DFT results

formula & space group & system & method & result \\
\hline
YNi₂P₂(103) & I4/mmm, no. 139 & terminated by Ni over P & DFT-r2SCAN & displacement of surface nickel atoms away from the middle of the slab -0.36 Å \\
Lu₂Si₂O₇(010) & P2₁/c, no. 14 & terminated by O over O and Lu & DFT-r2SCAN & displacement of surface oxygen atoms away from the middle of the slab -0.01 Å \\
Pb2ZrTiO6 & R3m & (11-20) surface, ending in O over half a plane of O and Pb2ZrTiO2 & DFT-r2SCAN & displacement of surface oxygen atoms away from the middle of the slab -0.34 Å \\
Sc₅IrIn₄(105) & P4/mmm, no. 123 & terminated by Sc over Sc₃IrIn₄ & DFT-r2SCAN & displacement of surface scandium atoms away from the middle of the slab 0.11 Å \\
Rb₂SiF₆(111) & Fm3̄m, no. 225 & terminated by Rb over 3 F & DFT-r2SCAN & displacement of surface rubidium atoms away from the middle of the slab -0.10 Å \\
BaAuSb & P63/mmc & (10-10) surface, ending in Au (out of AuSb) over Sb (out of AuSb) and 2 Ba & r2SCAN+rVV10 & displacement of surface gold atoms away from the middle of the slab -0.49 Å \\
YbPdIn₂(010) & Cmcm, no. 63 & terminated by Pd over 2 In & DFT-r2SCAN & displacement of surface palladium atoms away from the middle of the slab -0.29 Å \\
Mg₂PdF₈(021) & C2/m, no. 12 & terminated by F over MgF₂ & DFT-r2SCAN & displacement of surface fluorine atoms away from the middle of the slab 0.24 Å \\
Tm2Pt & Pnma & (100) surface, ending in Tm over Tm and Pt & DFT-r2SCAN & displacement of surface thulium atoms away from the middle of the slab -0.35 Å \\
NbNiP2 & Pnma & (100) surface, ending in P over P and NbNi & DFT-r2SCAN & displacement of surface phosphorus atoms away from the middle of the slab -0.28 Å \\
Sc₅HfN₄(001) & C2/m, no. 12 & terminated by a half layer of Sc over Sc and N & DFT-r2SCAN & displacement of surface scandium atoms away from the middle of the slab -0.17 Å \\
TiW(011) & Pmmn, no. 59 & terminated by TiW over TiW & DFT-r2SCAN & displacement of surface tungsten atoms away from the middle of the slab -0.29 Å \\